Calculated properties

Formula, Space group, Case, Functional, Remark, Result
MgCd3Te4, #121, F dopant on a Te site, r2SCAN+rVV10 with HSE06 band edges, -, zero-phonon transition energy for electron capture by the q = 0 defect 1.10 eV; structural relaxation energy after a defect of charge 0 captures an electron 0.91 eV; average phonon energy ⟨ħω⟩ for electron trapping at a defect of charge 0 9 meV; lower limit of the Huang-Rhys parameter for electron capture at q = 0 102.1; classical barrier for nonradiative electron capture in the 0 charge state 0.01 eV
Pb2LuTaO6, P21/c, -, r2SCAN+rVV10, -, modulus of rigidity (G) 64 GPa; tensile modulus 164 GPa
NiRhIr2, I-4m2, -, DFT-r2SCAN, -, average nickel spin moment with its induced spin polarisation included 1.17 μB
LaFe6Pt2TlSb24, #148, -, DFT-r2SCAN, -, formation enthalpy -0.2 eV/atom
V3Te, #223, "(100) surface, outermost layer V2Te, subsurface V", DFT-r2SCAN, -, WF 3.7 eV
GaV2O6, Cm, -, G0W0@HSE06, -, "minimum direct quasiparticle gap within a single spin channel (G_0W_0, HSE06 starting point) 2.26 eV; energy separation between spin-up and spin-down conduction band minima from one-shot GW on HSE06 0.00 eV; E_g (G0W0/HSE06) 2.21 eV; energy separation between spin-up and spin-down valence band maxima from one-shot GW on HSE06 2.26 eV"
PdAu2Zn4, #65, -, DFT-r2SCAN, -, free-carrier plasma energy without interband screening 7.03 eV; lowest bare plasma energy over all polarisations 6.76 eV; plasmonic quality factor −ε_1/ε_2 at 633 nm 1.9; solar absorptance α_s (opaque) 22 %; luminous transmittance of a 10 nm thick film 40 %; width of the energy range where the principal components of Re ε differ in sign 0.00 eV
U3Cu2Sb3, #194, -, DFT-r2SCAN, -, net spin magnetic moment including spin–orbit interaction 8.48 μB per formula unit
ZnBe3Se4, P-43m, temperature: 300, "Boltzmann equation in PET-MAD, on a structure that the potential relaxed and DFT didn't", -, "proportion of lattice thermal conductivity due to interband phonon tunnelling at 300 K (Boltzmann transport, machine-learned interatomic potential) 0.80 %; fraction of the scattering of heat-carrying phonons arising from four-phonon (4ph) processes at 300 K in a Boltzmann transport calculation with a machine learning interatomic potential (MLIP) 6.3 %; mean free path above which phonons carry half of the heat at 300 K (Boltzmann transport, machine-learned potential) 150.8 nm; κ_lat (a axis, 300 K, MLIP-BTE) 31.29 W/(m·K); bb component of the lattice thermal conductivity tensor at 300 K (BTE with MLIP force constants) 31.29 W/(m·K); phonon thermal conductivity along the c axis at 300 K from the BTE with an ML potential 31.29 W/(m·K)"
CdZnSn2As4, #82, -, HSE06+SOC, -, electrical conductivity per relaxation time σ/τ of the undoped material at 300 K 0.00018 ×10¹⁸ per Ω m s; electrical conductivity per relaxation time σ/τ of the undoped material at 600 K 0.037 ×10¹⁸ per Ω m s; electrical conductivity per relaxation time σ/τ of the undoped material at 900 K 0.27 ×10¹⁸ per Ω m s
LaMg4In15, #123, -, DFT-r2SCAN, "metallic, and in good metals electrons carry most of the heat", B/G ratio 4.17; v_l 3.08 km/s; shear wave velocity 1.31 km/s; Debye-averaged speed of sound 1.48 km/s; Debye temp. 151 K; amorphous limit of the lattice thermal conductivity 0.37 W/(m·K)
LaMnNiP2, #119, -, DFT-r2SCAN, -, number of electrons in occupied 5d states per La atom 2.2; number of electrons in occupied 4f states per La atom 0.2; DOS-weighted average of E − E_F over occupied La 4f states -2.00 eV; number of electrons in occupied 3d states per Mn atom 5.7; DOS-weighted average of E − E_F over occupied Mn 3d states -3.22 eV; number of electrons in occupied 3d states per Ni atom 8.9
CsErNb6Br18, #163, -, r2SCAN+rVV10, -, elastic constant C11 48.2 GPa; elastic constant C12 13.9 GPa; elastic constant C13 12.1 GPa; elastic constant C33 60.2 GPa; elastic constant C44 15.3 GPa; elastic constant C15 -3.2 GPa
Pnma NiGe(011) on R-3 SbI3(0001), -, -, r2SCAN+rVV10 with HSE06 band edges, this method failed a lab check: a barrier's change between two metals on one substrate, φ_Bn 0.51 eV; φ_Bp 1.68 eV
Sc3WRu4, #123, -, DFT-r2SCAN, -, volume 16 Å^3/atom
TiNbGaN, #187, -, DFT-r2SCAN, -, minimum titanium–nitrogen bond distance d_min 2.06 Å; minimum niobium–nitrogen bond distance d_min 2.20 Å; minimum titanium–gallium bond distance d_min 2.77 Å; minimum niobium–gallium bond distance d_min 2.82 Å
TaNbSe4, #187, -, r2SCAN+rVV10, -, effective hole mass parallel to the ab plane 1.3 m0; c-axis hole effective mass 13 m0
LiEuCo4P4, #123, -, DFT-r2SCAN, -, "real relative permittivity (n² − k²) at 633 nm -0.97; optical dielectric constant (imaginary part, 633 nm) 15"
VTeF2, #141, -, r2SCAN+U, -, formation enthalpy -2.0 eV/atom
ScNiZn, Cmcm, -, DFT-r2SCAN, -, N(E_F) 0.57 per eV per atom
MnPd2Te3, #12, -, DFT-r2SCAN, -, formation enthalpy -0.3 eV/atom
Hf2ZrO6, #141, -, "r2SCAN0, of the electrons alone, at long wavelengths", -, birefringence Δn 0.013; index of refraction (n) 1.892
AgWSbO6, #163, -, DFT-r2SCAN, -, calculated lowest direct energy gap with spin–orbit effects 0.97 eV
Lu2Au2In, P4/mbm, -, DFT-r2SCAN, -, calculated band-gap energy (incl. SOC) 0.00 eV